Compound, Symmetry, Functional, Result
BaSrCo4C4, #97, r²SCAN, volume of the unit cell 333.0 Å³; number of formula units Z 2; volume per atom 16.65 Å³
CaCrSiO5, #15, r2SCAN+U, volume of the unit cell (Z = 4) 352.6 Å³
1T-HfSe2, P-3m1, rev-vdW-DF2, volume of the unit cell 74.59 Å³; number of atoms in the cell 3
Hf2ZrV3N6, #189, TPSS, volume of the unit cell (Z = 1) 124.1 Å³